Simulation summary

monoclinic Y4CoIrPd [#10]
functional: GGA-PBEsol
unit cell volume (Z = 2): 302.6 Å³

Cu4MnS4 [I-42m]
functional: r²SCAN
unit cell volume (Z = 2): 302.9 Å³

trigonal Cs2LaCeSe4 [#164]
functional: r²SCAN+rVV10
volume of the conventional unit cell (8 atoms): 282.0 Å³

TiAuIn [P63/mmc]
functional: DFT-LDA
cell volume V (Z = 2): 105.4 Å³

Pb2SeS [P-4m2]
functional: HSEsol
cell volume V: 147.4 Å³
number of atoms in the cell: 4

orthorhombic PbHg3S2Te2 [#38]
functional: GGA-PBEsol
volume of the conventional unit cell (16 atoms): 480.8 Å³
volume per atom: 30.05 Å³

monoclinic BaPbAl4O8 [#6]
functional: HSE
volume of the conventional unit cell (Z = 1): 205.1 Å³

CuCo2O4H [R-3m]
functional: r²SCAN+rVV10
volume of the conventional unit cell (hexagonal axes): 206.4 Å³
number of atoms in the cell: 24

triclinic C6H12Se2 [#2]
functional: rVV10
unit-cell volume: 411.6 Å³
number of atoms in the cell: 40

orthorhombic CsCeCuS3 [#63]
functional: r²SCAN+rVV10
volume of the conventional unit cell (Z = 4): 631.9 Å³

Al5NPAs3 [R3m]
functional: r²SCAN
unit cell volume (hexagonal axes): 591.2 Å³
number of formula units Z: 3

monoclinic Sr4Br3Cl5 [#6]
functional: HSE
cell volume: 392.7 Å³
number of formula units Z: 1
volume per atom: 32.72 Å³

LaIr2Ge2 [I4/mmm]
functional: r²SCAN
unit cell volume: 187.3 Å³
number of atoms in the cell: 10

rhombohedral Pd8RuSe15 [#146]
functional: r²SCAN+rVV10
unit cell volume (hexagonal axes, Z = 3): 1418 Å³

tetragonal Co2B [#140]
functional: GGA-PBEsol
unit-cell volume (Z = 4): 100.3 Å³
volume per atom: 8.357 Å³

orthorhombic Al2Cu [#63]
functional: EAM (force field)
volume of the unit cell: 163.0 Å³
number of formula units Z: 4
volume per atom: 13.58 Å³

hexagonal CaNiPd3Ga6 [#187]
functional: r²SCAN
volume of the unit cell: 179.2 Å³
number of atoms in the cell: 11

W4Te3S5 [Cm]
functional: rVV10
conventional cell volume: 519.7 Å³
number of atoms in the cell: 24
volume per atom: 21.65 Å³

hexagonal CaCuP [#194]
functional: r²SCAN+rVV10
unit cell volume: 108.7 Å³
number of formula units Z: 2

monoclinic BaSrBi2O2Se3 [#8]
functional: DFT-LDA
volume of the unit cell (18 atoms): 440.0 Å³

NaMg2PBr2 [R-3m]
functional: r²SCAN+rVV10
unit cell volume (hexagonal axes): 452.7 Å³
number of atoms in the cell: 18

ZnAl2SnO6 [R3]
functional: r²SCAN
unit-cell volume (hexagonal axes): 292.4 Å³
number of formula units Z: 3

orthorhombic Pt5NiGe4 [#38]
functional: MACE-MPA-0 (machine-learned potential)
volume of the unit cell (Z = 2): 318.4 Å³

FeIrGe [F-43m]
functional: r²SCAN
volume of the unit cell: 193.8 Å³
number of atoms in the cell: 12

orthorhombic Li2ClI [#38]
functional: rev-vdW-DF2
volume of the conventional unit cell: 192.3 Å³
number of formula units Z: 2

orthorhombic HfVN2 [#59]
functional: GGA-PBE
unit cell volume: 81.66 Å³
number of atoms in the cell: 8
volume per atom: 10.21 Å³

SrLaTaO5 [Cmc21]
functional: r²SCAN+rVV10
unit-cell volume (Z = 4): 437.8 Å³

rhombohedral MgZrN2 [#166]
functional: WC
volume of the unit cell (hexagonal axes, 12 atoms): 137.7 Å³

BaZnCdO3 [Imm2]
functional: GGA-PBEsol
unit cell volume: 173.8 Å³
number of formula units Z: 2

tetragonal NaHg2GaO4 [#121]
functional: optB88-vdW
remark: doubtful: it relaxed to a cell whose proportions differ from the given one's by over 8%
unit cell volume: 246.6 Å³
number of atoms in the cell: 16
volume per atom: 15.41 Å³

rhombohedral NiPtBr6 [#148]
functional: r²SCANh
remark: not the ground state
volume of the unit cell (hexagonal axes): 596.6 Å³
number of formula units Z: 3

cubic Co6In2CN [#225]
functional: AM05
volume of the unit cell (Z = 4): 433.4 Å³
volume per atom: 10.84 Å³